In$_{18}$O$_{19}$ (Imm2, #44) by r2SCANh → cell volume (74 atoms) 1320 Å³, volume per atom 17.84 Å³
Bi4CuNb6Te10 (I-43m) by r2SCAN+rVV10 → unit cell volume 1002 Å³, number of atoms in the cell 42
chalcopyrite CuInS2 (I-42d) by DFT (r2SCAN) → volume of the unit cell 339.4 Å³, number of formula units Z 4
Cu$_4$SnPbTe$_6$ (Cm, #8) by DFT (r2SCAN) → cell volume V (Z = 2) 701.7 Å³
SiGe5P8 (Pm) by DFT (r2SCAN) → volume of the unit cell (14 atoms) 318.6 Å³, volume per atom 22.75 Å³
TiSn (P6/mmm, #191) by DFT (PBEsol) → conventional cell volume (6 atoms) 131.1 Å³, volume per atom 21.84 Å³
YNbPd$_2$Sn$_2$ (I-42d, #122) by DFT (r2SCAN) → unit cell volume (24 atoms) 521.5 Å³
MnSb$_4$ (P-1, #2) by RPBE (remark: doubtful) → unit cell volume (5 atoms) 147.4 Å³
Sr4P6N12Se (I-43m) by DFT (r2SCAN) → unit-cell volume 698.7 Å³, number of formula units Z 2, volume per atom 15.19 Å³
Pd$_3$PtAg$_2$S$_6$ (P-3m1, #164) by WC → cell volume V (12 atoms) 212.4 Å³
GdRu2 (Fd-3m) by DFT (r2SCAN) (remark: not the ground state; doubtful) → unit cell volume (24 atoms) 428.0 Å³, volume per atom 17.83 Å³
antiperovskite Sr3SnO (Pm-3m) by BEEF-vdW → cell volume (Z = 1) 140.6 Å³
GeSSe (P3m1, #156) by DFT (LDA) → unit-cell volume (3 atoms) 60.28 Å³
CaPbAl$_4$Te$_8$ (P422, #89) by DFT (PBE) → cell volume 456.0 Å³, number of atoms in the cell 14
ZnIn2Se4 (Fd-3m) by DFT (r2SCAN) → unit cell volume (Z = 8) 1395 Å³, volume per atom 24.90 Å³
In2NP (P-4m2) by MACE-MPA-0 (machine-learned potential) → conventional cell volume (4 atoms) 81.83 Å³